Simulation summary

cubic Ti-Co-In compound TiCo2In [Fm-3m] was studied in r2SCAN meta-GGA (remark: doubtful), where its lowest optical-branch frequency at the BZ center (negative for an imaginary mode) equals 200.8 cm^-1.

Within rVV10, tetragonal Bi2OS2 [P4/nmm] (+3% (001) biaxial strain) is found to have a lowest optical-branch frequency at the BZ center (negative for an imaginary mode) of -72.70 cm^-1.

Within r2SCAN meta-GGA, rhombohedral Cd5ZnSSe5 [R3] (-0.5% (0001) biaxial strain) is found to have a lowest optical-branch frequency at the BZ center (negative for an imaginary mode) of 36.45 cm^-1.

Cu2TeF6 [R-3] was studied in r2SCAN+D3(BJ), where its lowest optical-branch frequency at the BZ center (negative for an imaginary mode) equals -58.61 cm^-1.

Te2Se [P63mc] (+2% uniaxial strain along [1-100]) was studied in rVV10, where its lowest optical-branch frequency at the BZ center (negative for an imaginary mode) equals 22.44 cm^-1.

Within GGA-PBEsol, tetragonal Al-Nb-Ru compound AlNb2Ru3 [P4/mmm] is found to have a lowest optical-branch frequency at the BZ center (negative for an imaginary mode) of 90.76 cm^-1.

tetragonal PbGe2Si5 [I-42m] was studied in vdW-DF-C09, where its lowest optical-branch frequency at the BZ center (negative for an imaginary mode) equals 66.60 cm^-1.

monoclinic ordered Ta0.75Nb0.25Al [Pm] was studied in r2SCAN meta-GGA, where its lowest optical-branch frequency at the BZ center (negative for an imaginary mode) equals 87.53 cm^-1.

Nb4MoAl [P4/mmm] was studied in GGA-PBEsol, where its lowest optical-branch frequency at the BZ center (negative for an imaginary mode) equals 97.63 cm^-1, its 300 K lattice-scattering resistivity in the basal plane equals 16.57 μΩ·cm, its ρ_c (phonon-limited, 300 K) equals 38.18 μΩ·cm, its electron-phonon coupling parameter equals 0.370 and its electronic MFP λ_e (T = 300 K) equals 6.993 nm.

Within PET-MAD-S 1.6 (machine-learned potential), rhombohedral ordered Cd0.25Zn0.75Se0.75Te0.25 [R3m] is found to have a lowest optical-branch frequency at the BZ center (negative for an imaginary mode) of 32.60 cm^-1.

Within r2SCAN meta-GGA, B2 FeSi (+2% biaxial strain in (110), no Poisson relaxation) is found to have a lowest optical-branch frequency at the BZ center (negative for an imaginary mode) of 280.6 cm^-1.

trigonal Sn2As2Te5 [P-3m1] (-2% (0001) biaxial strain) was studied in r2SCAN+rVV10 (remark: doubtful), where its lowest optical-branch frequency at the BZ center (negative for an imaginary mode) equals 17.18 cm^-1.

Within WC, YAuAgMg [F-43m] is found to have a lowest optical-branch frequency at the BZ center (negative for an imaginary mode) of 76.20 cm^-1.

Within GGA-PBEsol, cubic Mg-Pt-Cu-In compound MgPtCuIn [F-43m] is found to have a lowest optical-branch frequency at the BZ center (negative for an imaginary mode) of 88.89 cm^-1.

orthorhombic W3S8O [Cmmm] was studied in r2SCAN meta-GGA, where its lowest optical-branch frequency at the BZ center (negative for an imaginary mode) equals -496.1 cm^-1.

Within r2SCAN meta-GGA, tetragonal beryllium zinc selenide BeZn4Se5 [I-4] is found to have a lowest optical-branch frequency at the BZ center (negative for an imaginary mode) of 82.95 cm^-1 and a lattice thermal conductivity κ_⊥ (normal to c) at room temperature of 13.66 W m-1 K-1.

Within SevenNet-l3i5 (machine-learned potential), orthorhombic barium strontium sulfide BaSr2S3 [Immm] is found to have a lowest optical-branch frequency at the BZ center (negative for an imaginary mode) of -71.51 cm^-1.

Within HSE06 hybrid DFT, trigonal MoSiGe [P3_212] (+0.75% (0001) biaxial strain) is found to have a lowest optical-branch frequency at the BZ center (negative for an imaginary mode) of 155.7 cm^-1.

Within MACE-MPA-0 (machine-learned potential), orthorhombic Ba2Au4ZnGaIn2 [C222] is found to have a lowest optical-branch frequency at the BZ center (negative for an imaginary mode) of 25.17 cm^-1.

Within MACE-MPA-0 (machine-learned potential), tetragonal Zr-Ni-Al compound ZrNi6Al [P4/mmm] (-3% (110) biaxial strain) is found to have a lowest optical-branch frequency at the BZ center (negative for an imaginary mode) of 124.3 cm^-1.

Within PET-OMat-S (machine-learned potential), orthorhombic scandium gallium arsenide Sc4GaAs5 [Imm2] (keeping the In4GaAs5 lattice) is found to have a lowest optical-branch frequency at the BZ center (negative for an imaginary mode) of 36.96 cm^-1.

Within PET-OMAD-S (machine-learned potential), hexagonal molybdenum zinc carbide Mo2Zn2C [P6_3/mmc] is found to have a lowest optical-branch frequency at the BZ center (negative for an imaginary mode) of -49.31 cm^-1.

Within GGA-PBEsol, orthorhombic Ti-Ta-Co-Al compound Ti3TaCo4Al4 [Pmm2] is found to have a lowest optical-branch frequency at the BZ center (negative for an imaginary mode) of 79.23 cm^-1.

SrSb2O4 [C2/m] was studied in r2SCAN+D3(BJ), where its lowest optical-branch frequency at the BZ center (negative for an imaginary mode) equals 38.44 cm^-1.